Computed values

We ran a learned potential, harmonic, at constant volume, without any electrons' part, on a structure that the potential relaxed and DFT didn't on Li8BiMg48Sc7O64 in I4/mmm and found that its harmonic phonon heat capacity at 298 K calculated with a machine-learned potential is 2368 J/(mol K).
When lithium peroxide (Li2O2) in Pnnm (element: Li) is calculated with harmonic phonons in HSE06 (as a correction to r2SCAN's), the HSE06 ratio of the top to the bottom of the first phonon gap (1 if gapless) is 1.41, the vibrational zero-point energy (ZPE) with the HSE06 hybrid functional is 75.9 meV per atom, the vibrational contribution to the entropy at T = 298 K at the HSE06 level is 62.0 J/(mol K), the HSE06 harmonic constant-volume heat capacity C_V at 298 K is 72.4 J/(mol K), the Li phonon band center from HSE06 is 423 cm-1 and the HSE06 mean force constant of Li is 80 N/m. In experiments on Li2O2 (P63/mmc), the standard entropy is 56.48 J/(mol K) (298 K) and the heat capacity is 70.67 J/(mol K) (298 K).
When Hf5Sn4 in P63/mcm is calculated with r2SCAN, the E_above_hull is 0.0 meV per atom, the atomisation energy per atom is 5.42 eV/atom, the total density of states (TDOS) at E_F is 0.41 per eV per atom, the γ_bare is 8.82 mJ/(mol K²), the ρ is 11.69 g/cm3 and the formation energy per atom including spin-orbit coupling is -0.439 eV/atom.
When the Ca-In compound CaIn₈ in I4/mmm is calculated with r2SCAN, the atomisation energy per atom is 2.52 eV/atom, the total density of states (TDOS) at E_F is 0.42 per eV per atom, the γ_bare is 9.00 mJ/(mol K²) and the ρ is 6.71 g/cm3.
We ran r2SCAN on the Ni-Pd-Zn-Al compound NiPdZnAl in P4mm and found that its E_above_hull is 35 meV per atom, its atomisation energy per atom is 4.06 eV/atom, its total density of states (TDOS) at E_F is 0.41 per eV per atom, its γ_bare is 3.84 mJ/(mol K²) and its ρ is 8.31 g/cm3.
We ran r2SCAN on gadolinium technetium phosphide (GdTc₂P₂) in I4/mmm and found that its E_above_hull is 22 meV per atom, its atomisation energy per atom is 5.64 eV/atom, its total density of states (TDOS) at E_F is 0.55 per eV per atom, its γ_bare is 6.55 mJ/(mol K²) and its ρ is 8.41 g/cm3.
When Rh2Ru in Immm is calculated with PBEsol, the lowest q = 0 optical phonon frequency ν_opt (minus sign if imaginary) is 160.3 cm-1, the mean linear thermal expansivity at 300 K is 7.239 ppm/°C, the mean Gruneisen parameter ⟨γ⟩ (300 K) is 2.305, the heat capacity C_p at 300 K is 73.11 J/(mol K) and the S(298.15 K) is 89.88 J/(mol K).
We ran r2SCAN on popovite (As₂Cu₅O₁₀) and found that its S_vib at 50 K is 31 J/(mol K), its S_vib at 100 K is 100 J/(mol K), its S_vib at 200 K is 241 J/(mol K), its S_vib at 298 K is 357 J/(mol K), its S_vib at 600 K is 609 J/(mol K) and its S_vib at 1000 K is 814 J/(mol K).
We ran r2SCAN on the La-Ga-Al compound LaGa₃Al in I4mm and found that its E_above_hull is 31 meV per atom, its atomisation energy per atom is 3.73 eV/atom, its total density of states (TDOS) at E_F is 0.33 per eV per atom, its γ_bare is 3.90 mJ/(mol K²) and its ρ is 6.01 g/cm3.
We ran r2SCAN on the V-Ru-Pd compound V₂Ru₃Pd₃ in Pmmm and found that its E_above_hull is 113 meV per atom, its atomisation energy per atom is 5.19 eV/atom, its total density of states (TDOS) at E_F is 0.68 per eV per atom, its γ_bare is 12.72 mJ/(mol K²) and its ρ is 10.92 g/cm3.
We ran r2SCAN+rVV10 on amorphous Al61Mg17B14Ti8 oxide (remark: a learned potential made the glass) and found that its vibrational entropy S_vib at 300 K is 1.65 k_B per atom and its energy of zero-point motion is 92.9 meV per atom.
When copper silicide (Cu₅Si₃) in P2₁/m is calculated with PET-MAD, harmonic, at constant volume, on a structure that the potential relaxed and DFT didn't, the harmonic phonon heat capacity at 298 K calculated with a machine-learned potential is 180.8 J/(mol K).
When zirconium titanium palladium phosphide (Zr₂TiPd₄P₄) in Pm is calculated with r2SCAN, the E_above_hull is 25 meV per atom, the atomisation energy per atom is 5.19 eV/atom, the total density of states (TDOS) at E_F is 0.12 per eV per atom, the γ_bare is 3.2 mJ/(mol K²) and the ρ is 7.22 g/cm3.
We ran r2SCAN on dysprosium ruthenium boride (DyRuB₂) in Pnma and found that its E_above_hull is 0.0 meV per atom, its total density of states (TDOS) at E_F is 0.63 per eV per atom, its γ_bare is 5.92 mJ/(mol K²) and its ρ is 9.58 g/cm3.
When TiTaMo in I4mm (double counting: fixed, bands: r2scan, kelvin: 600) is calculated with r2SCAN+DMFT at 600 K with a fixed double counting, the relative DMFT spectral weight of the magnetic ions at the poorer gap edge (taken as 0 for no gap or a gap set by a wide band) is 0.00 % and the electronic heat capacity coefficient by DMFT is 10.14 mJ/(mol K²).
When the Mn-Ni-Ga compound Mn₃Ni₉Ga₄ in P4/mmm is calculated with r2SCAN, the E_above_hull is 7 meV per atom, the atomisation energy per atom is 4.29 eV/atom, the total density of states (TDOS) at E_F is 0.37 per eV per atom, the γ_bare is 13.9 mJ/(mol K²) and the ρ is 8.58 g/cm3.